r²SCAN+rVV10 with HSE06 band edges gives a Ba vacancy in Ba3In2P4 [#15] (Wyckoff position 4e (0, 0.1, 0.25), at the chemical potential limit most favorable to the defect) a formation energy (E_F = E_g/2) of 1.11 eV.

r²SCAN predicts that CuSeS [#31] has a Cu 3d contribution to N(E_F) in states per eV per Cu atom of 0.38, a Se 4p contribution to N(E_F) in states per eV per Se atom of 0.52 and a S 3p contribution to N(E_F) in states per eV per S atom of 0.39.

r²SCAN+rVV10 gives C16H38N4O4 [#2] an average QTAIM charge of C of 0.34 e, an average QTAIM charge of H of 0.13 e, an average QTAIM charge of O of -1.24 e and an average QTAIM charge of N of -1.34 e.

HSE predicts that Zn on Ga's site next to a vacancy of Ga in zinc-blende GaSb [F-43m] (remark: another spin is within 0.1 eV) has a total magnetic moment in charge state -2 of 0 Bohr magnetons.

GGA-PBEsol gives Cs2TaF4 [Fmmm] (remark: doubtful: it relaxed to a cell whose proportions differ from the given one's by over 8%) a DOS within ~0.4 eV of E_F of 0.757 states/eV per atom and a highest Gamma-point phonon wavenumber of the calculated cell of 429.9 cm⁻¹.

r²SCAN predicts that Sr2Cu6Zn3 [#167] has a formation enthalpy of -0.1 eV atom⁻¹.

r²SCAN predicts that Ca2(Cl2)(SO4)2 [#12] has a magnitude of C_Q(S) of 2.14 MHz, a highest nuclear quadrupole resonance frequency of sulfur of 1.23 MHz, a principal component of the electric field gradient at the chlorine site of 56.6 ×10²¹ V/m², a Cl-site field-gradient asymmetry parameter of 0.02, a magnitude of C_Q(Cl) of 112 MHz and a highest nuclear quadrupole resonance frequency of chlorine of 55.9 MHz.

r²SCAN predicts that Ca3NF3 [Pm-3m] (at 600 K) has an ω at 50% κ_ph accumulation of 78 cm⁻¹ and an ω at 90% κ_ph accumulation of 219 cm⁻¹.

r²SCAN gives La3MnIn3Ge2 [#189] a magnitude of C_Q(Mn) of 20.7 MHz, a highest nuclear quadrupole resonance frequency of manganese of 6.21 MHz, a principal component of the electric field gradient at the indium site of -11.1 ×10²¹ V/m², an In-site field-gradient asymmetry parameter of 0.07, a magnitude of C_Q(In) of 207 MHz and a highest nuclear quadrupole resonance frequency of indium of 34.5 MHz.

rev-vdW-DF2 predicts that In2GaSb3 [#12] (atomic ordering with C2/m symmetry) (remark: doubtful: it includes the strain energy of another functional's geometry) has an energy difference ΔE with respect to the Immm ordered configuration of -3.711 meV per atom.

WC predicts that Na2CAs2 [I4/mmm] has a conduction-band effective mass of 0.39 m_e.

r²SCAN+rVV10 gives RbLiAg2Br4 [#23] a formation enthalpy of -1.1 eV atom⁻¹.

r²SCAN gives Nd3MnGaS7 [P63] a second-order elastic constant C11 of 110 GPa, a second-order elastic constant C12 of 35.3 GPa, a second-order elastic constant C13 of 48.4 GPa, a second-order elastic constant C33 of 72.5 GPa and a second-order elastic constant C44 of 39.5 GPa.

r²SCAN with HSE06's shift gives amorphous As45Se36Ge19 (remark: a learned potential made the glass) an index of refraction (n) for 1550 nm light of 3.115.

GW (G0W0 from r²SCAN) gives Cd3Se2S [#9] a calculated energy gap of 1.9 eV.

PBEsol+DMFT predicts that CoNi3Cu3 [#107] has a maximum long-time d-shell magnetic moment in the paramagnetic phase of 1.193 Bohr magnetons, a maximum short-time (τ = 0) d-shell moment of 1.694 Bohr magnetons and a QP mass enhancement of 2.559.